DFT results

K2LiIrH6 (No. 164) by DFT-HSE06 => computed smallest valence-to-conduction band separation at the same k-point 4.69 eV, computed SOC-corrected band gap 4.30 eV, computed smallest direct gap including spin–orbit coupling (SOC) 4.40 eV